Simulation summary

Compound	Space group	Method	Result
Ba2Cu2La2O15SrTi3	#28	r²SCAN+U	unit cell volume (50 atoms) 613.5 Å³
AsMgNaO4	#82	MACE-MPA-0 (machine-learned potential)	unit cell volume 223.9 Å³; number of formula units Z 2
h-boron nitride	#194	r²SCAN+D4	unit cell volume 35.68 Å³; number of formula units Z 2; volume per atom 8.920 Å³
BaNCSCl	P21/m	DFT-LDA	unit cell volume 213.8 Å³; number of formula units Z 2
BaNiScTe3	#12	r²SCAN+rVV10	unit cell volume 684.0 Å³; number of atoms in the cell 24
Br4GeMg2Te	#164	r²SCAN	unit cell volume 461.6 Å³; number of atoms in the cell 16
Ag2Sb2Sr	#12	GGA-PBEsol	unit cell volume 253.6 Å³; number of formula units Z 2
FePdRh	#129	MACE-MPA-0 (machine-learned potential)	unit cell volume 84.79 Å³; number of formula units Z 2; volume per atom 14.13 Å³